Compound; Symmetry; Theory; Result
SrCa2GeN; P4/mmm; DFT-r2SCAN; "interband part of Im ε(ω) at a photon energy of 3 eV 5.5; interband part of Im ε(ω) at a photon energy of 5 eV 5.5"
monoclinic NaGeAs3; P21/m; r²SCAN+rVV10; formation energy -0.22 eV/atom
monoclinic HgSH; P21/c; r²SCAN+rVV10; "effective electron mass at 3° to the [10−1] direction 0.21 m₀; electron effective mass along [010] 0.98 m₀; effective electron mass at 4° to the [101] direction 6.2 m₀"
hexagonal Al3Cu2IrZr3; P-62m; DFT-r2SCAN; "interband part of Im ε(ω) at a photon energy of 0.5 eV 41; interband part of Im ε(ω) at a photon energy of 0.75 eV 32; interband part of Im ε(ω) at a photon energy of 1 eV 31; interband part of Im ε(ω) at a photon energy of 1.25 eV 29; interband part of Im ε(ω) at a photon energy of 1.5 eV 25; interband part of Im ε(ω) at a photon energy of 2 eV 21"
trigonal ordered CoSe0.5S1.5; P-3m1; DFT-HSE06; calculated band gap 0.00 eV
orthorhombic In11Zr4Sc9; Cmmm; DFT-r2SCAN; "5p orbital population per In atom (occupied states) 2.4; centre of gravity of the occupied In 5p states with respect to the Fermi energy -2.63 eV"
monoclinic SnBF4; P21/c; DFT-r2SCAN; "colour parameter L* 66; colour parameter a* -6; b* -1; chroma C* 6"
cubic AlIrFeHf; F-43m; MACE-MPA-0 (machine-learned potential); "polycrystalline longitudinal elastic wave velocity vl 4.937 km s⁻¹; vt (polycrystal) 2.757 km s⁻¹; Debye temperature (elastic) 372.4 K"